Calculated properties

r2SCAN, harmonic run on Zr3AlC2 MAX phase finished: r2SCAN ratio of the top to the bottom of the first phonon gap (1 if gapless) = 1.06, zero-point energy (r2SCAN) = 58.3 meV atom⁻¹, DFT (r2SCAN) vibrational entropy at T = 298 K = 130.8 J/(mol K)
r2SCAN, harmonic run on Sc6Zr2N7 (Fm-3m, #225), element: Zr finished: r2SCAN ratio of the top to the bottom of the first phonon gap (1 if gapless) = 1.05, zero-point energy (r2SCAN) = 66.8 meV atom⁻¹, DFT (r2SCAN) vibrational entropy at T = 298 K = 246 J/(mol K), Zr phonon band center from r2SCAN = 205 cm-1, ⟨F⟩_Zr (r²SCAN) = 249 N/m, square root of the one-axis MSD of zirconium atoms at 0 K calculated with the r²SCAN functional = 0.0316 Å
r2SCAN, harmonic run on Y4ZnS2 (Cmcm, #63) finished: r2SCAN ratio of the top to the bottom of the first phonon gap (1 if gapless) = 1.56, zero-point energy (r2SCAN) = 31.3 meV atom⁻¹, DFT (r2SCAN) vibrational entropy at T = 298 K = 239.4 J/(mol K)
r2SCAN, harmonic run on Ca2AlSbO6 (P21/c, #14) finished: r2SCAN ratio of the top to the bottom of the first phonon gap (1 if gapless) = 1.07, zero-point energy (r2SCAN) = 70.2 meV atom⁻¹, DFT (r2SCAN) vibrational entropy at T = 298 K = 170 J/(mol K), r2SCAN harmonic volumetric specific heat at 298 K = 2.82 MJ/(m³·K)
r2SCAN+rVV10, harmonic run on TlAg2GaSe4 (I-4, #82) finished: r2SCAN ratio of the top to the bottom of the first phonon gap (1 if gapless) = 1.08, zero-point energy (r2SCAN) = 22.9 meV atom⁻¹, DFT (r2SCAN) vibrational entropy at T = 298 K = 356.0 J/(mol K)
r2SCAN, harmonic run on Ga2GeO5 (Pnnm) finished: r2SCAN ratio of the top to the bottom of the first phonon gap (1 if gapless) = 1.04, zero-point energy (r2SCAN) = 75.5 meV atom⁻¹, DFT (r2SCAN) vibrational entropy at T = 298 K = 140.8 J/(mol K)
harmonic phonons (r2SCAN, with PBEsol+U's Born charges) run on V2SiO4 (Imma) finished: r2SCAN ratio of the top to the bottom of the first phonon gap (1 if gapless) = 1.16, zero-point energy (r2SCAN) = 82.6 meV atom⁻¹, DFT (r2SCAN) vibrational entropy at T = 298 K = 101.5 J/(mol K), r²SCAN-calculated harmonic lattice heat capacity Cv at 298 K = 120.4 J/(mol K)
r2SCAN, harmonic run on Ag6Pb3ZnFe2S12 (I-4) finished: r2SCAN ratio of the top to the bottom of the first phonon gap (1 if gapless) = 1.14, zero-point energy (r2SCAN) = 29.5 meV atom⁻¹, DFT (r2SCAN) vibrational entropy at T = 298 K = 946 J/(mol K)
r2SCAN, harmonic run on SrSc2O4 (Fd-3m) finished: r2SCAN ratio of the top to the bottom of the first phonon gap (1 if gapless) = 1.04, zero-point energy (r2SCAN) = 61.2 meV atom⁻¹, DFT (r2SCAN) vibrational entropy at T = 298 K = 137.2 J/(mol K)
r2SCAN+rVV10, harmonic run on AgScSe2 (R3m, #160), element: Ag finished: r2SCAN ratio of the top to the bottom of the first phonon gap (1 if gapless) = 1, zero-point energy (r2SCAN) = 25.8 meV atom⁻¹, DFT (r2SCAN) vibrational entropy at T = 298 K = 161.2 J/(mol K), Ag phonon band center from r2SCAN = 68 cm-1, ⟨F⟩_Ag (r²SCAN) = 47 N/m, square root of the one-axis MSD of silver atoms at 0 K calculated with the r²SCAN functional = 0.0587 Å
r2SCAN, harmonic run on Ti2GaC MAX phase (P63/mmc), element: Ga finished: r2SCAN ratio of the top to the bottom of the first phonon gap (1 if gapless) = 1.05, zero-point energy (r2SCAN) = 61.0 meV atom⁻¹, DFT (r2SCAN) vibrational entropy at T = 298 K = 84.8 J/(mol K), Ga phonon band center from r2SCAN = 132 cm-1, ⟨F⟩_Ga (r²SCAN) = 82 N/m, square root of the one-axis MSD of gallium atoms at 0 K calculated with the r²SCAN functional = 0.0456 Å
r2SCAN, harmonic run on Hg2SnSiP4 (I-4, #82) finished: r2SCAN ratio of the top to the bottom of the first phonon gap (1 if gapless) = 1.48, zero-point energy (r2SCAN) = 40.9 meV atom⁻¹, DFT (r2SCAN) vibrational entropy at T = 298 K = 260.8 J/(mol K)